Simulation summary

Formula, Symmetry, System, Theory, Remark, Result
orthorhombic barium cuprate, Cmmm, "+1.6% uniaxial strain along [010], other dimensions held", PBEsol+DMFT, -, max. long-lived d moment (PM state) 0.796 Bohr magnetons; max. instantaneous d moment 0.922 Bohr magnetons
Hf3Ti2C2N3, Imm2, -, PBEsol+DMFT, -, max. long-lived d moment (PM state) 0.098 Bohr magnetons; max. instantaneous d moment 1.467 Bohr magnetons
cubic AgNiSn, F-43m, -, PBEsol+DMFT, -, max. long-lived d moment (PM state) 0.060 Bohr magnetons; max. instantaneous d moment 0.951 Bohr magnetons; quasiparticle mass enhancement factor m*/mb 1.223
MgMn3SeTe3, Amm2, -, PBEsol+DMFT, not the ground state, max. long-lived d moment (PM state) 4.848 Bohr magnetons; max. instantaneous d moment 4.863 Bohr magnetons